Formula, Space group, Case, Functional, Slab thickness between the outermost nuclei [Å], min. internuclear distance [Å]
tetragonal Cs3H2F, #139, "(100)-oriented surface, 10.8 Å film", HSE, 8.806, 2.916